{"compound": "TiWSi4", "space_group": "P4/nmm", "method": "DFT-r2SCAN", "E_f [eV per atom]": -0.3}
{"compound": "InB3N3As", "space_group": "R3m", "method": "DFT-HSE06", "E_f [eV per atom]": 0.0}
{"compound": "Mg2YAu2", "space_group": "I4/mmm", "method": "MACE-MPA-0 (machine-learned potential)", "E_f [eV per atom]": -0.6}
{"compound": "LaSc3As4S4", "space_group": "Pm", "method": "DFT-HSE06", "E_f [eV per atom]": -1.5}
{"compound": "CrNi2S4", "space_group": "P-1", "method": "DFT-r2SCAN", "remark": "not the ground state; doubtful: it includes the strain energy of another functional's geometry", "E_f [eV per atom]": -0.6}
{"compound": "LaMg2Pd2", "space_group": "I4/mmm", "method": "DFT-r2SCAN", "E_f [eV per atom]": -0.7}
{"compound": "Sr2NiPt3Si4", "space_group": "P-4m2", "method": "DFT-r2SCAN", "E_f [eV per atom]": -0.9}
{"compound": "MgHfIr2", "space_group": "Fm-3m", "method": "r2SCAN+rVV10", "E_f [eV per atom]": -0.9}